First-principles data

CsCuBr$_{3}$ (cesium copper tribromide) in I4/mmm, no. 139 by PBEsol+DMFT => largest lasting moment of a d shell in the paramagnet 0.010 μB, largest instantaneous moment of a d shell 0.439 μB
SrAgGaSn2 in I-4m2 by r²SCAN => formation energy -0.34 eV per atom
Sr$_{2}$Pd$_{12}$Sb$_{7}$ in P$\bar{3}$, no. 147 by r²SCAN => states at the Fermi level 0.48 per eV per atom
PdPt$_{2}$B in Cmcm, no. 63 by r²SCAN => formation energy -0.25 eV per atom